r2SCAN run on Mg5V4O9 (space group Immm) finished: total magnetic moment per formula unit = 0.00 μB
r2SCANh run on Ti22Ta2O49 (space group Pmm2) finished: total magnetic moment per formula unit = 0.00 μB
PBE run on RbAg3Se2 (space group C2/m) finished: total magnetic moment per formula unit = 0.00 μB
HSEsol run on AgGa7Al8Sb16 (space group P1) finished: total magnetic moment per formula unit = 0.00 μB
r2SCAN+U run on CeTiO4 (space group I4_1/a) finished: total magnetic moment per formula unit = 0.00 μB
r2SCAN run on Fe3CoNi4 (space group P4/mmm) finished: total magnetic moment per formula unit = 13.19 μB
r2SCAN run on Be2SiO2NF (space group P2_1/m) finished: total magnetic moment per formula unit = 0.00 μB
r2SCAN run on Ca3Ni2Pb12 (space group I4/mmm) finished: total magnetic moment per formula unit = 0.00 μB
r2SCAN run on Mn3Cr2O8 (space group P1) finished: total magnetic moment per formula unit = 5.00 μB
HSE12s run on BaIrSiO6 (space group P312) (remark: another spin order may be lower) finished: total magnetic moment per formula unit = 3.00 μB
GAM run on AgKMnTe2 (space group I-4m2) finished: total magnetic moment per formula unit = 0.00 μB
r2SCAN run on Na3VO4·3H2O (space group R3) finished: total magnetic moment per formula unit = 0.00 μB
mTASK run on MgCo2F6 (space group P-31m) (remark: another spin order may be lower) finished: total magnetic moment per formula unit = 6.00 μB
r2SCAN-L run on Co2PtNi4 (space group Imm2) (remark: another spin order may be lower) finished: total magnetic moment per formula unit = 6.47 μB
HSE06 run on YbLu2F8 (space group Cm) finished: total magnetic moment per formula unit = 0.00 μB
r2SCAN+rVV10 run on K2ReCl2F4 (space group P-1) finished: total magnetic moment per formula unit = 0.00 μB
LDA run on CoGa2S4 (space group P-3m1) (remark: other calculations of this phase find no net moment) finished: total magnetic moment per formula unit = 1.00 μB
PBEsol run on Zr2FeRh (space group Fm-3m) finished: total magnetic moment per formula unit = 0.82 μB
r2SCAN run on VB (space group Pnma) finished: total magnetic moment per formula unit = 0.00 μB
r2SCAN run on Sc3O5 (space group P-6m2) (remark: the magnetic order is undecided) finished: total magnetic moment per formula unit = 1.00 μB
r2SCAN+rVV10 run on Cu2V3Cl8 (space group R-3m) finished: total magnetic moment per formula unit = 0.00 μB
PBEsol run on CdCoC4N4Se4 (space group I-4) (remark: another spin order may be lower) finished: total magnetic moment per formula unit = 3.00 μB
r2SCANh run on Mg16SbS15 (space group Fmm2) (remark: the magnetic order is undecided) finished: total magnetic moment per formula unit = 1.00 μB
r2SCAN run on SrOs2B2 (space group Fddd) finished: total magnetic moment per formula unit = 0.00 μB
r2SCAN run on KLi2Cu3N2 (space group C2) finished: total magnetic moment per formula unit = 0.00 μB
r2SCAN run on Rb4NaGeO3(NH)(NH2) (space group C2/c) finished: total magnetic moment per formula unit = 0.00 μB
r2SCAN run on Ce4Os3 (space group C2/m) finished: total magnetic moment per formula unit = 0.00 μB
r2SCAN run on Ba3Sr2Mn5O15 (space group P-3m1) (remark: another spin order may be lower) finished: total magnetic moment per formula unit = 3.0 μB
r2SCAN run on CoRhPt6 (space group P4/mmm) finished: total magnetic moment per formula unit = 5.5 μB
r2SCAN run on Cu3PSe3S (space group Cm) finished: total magnetic moment per formula unit = 0.00 μB
PBEsol run on Mn5Ge (space group R32) (remark: not the ground state) finished: total magnetic moment per formula unit = 1.80 μB
AM05 run on Mn2Ga2AlIn (space group Amm2) (remark: another spin order may be lower) finished: total magnetic moment per formula unit = 2.71 μB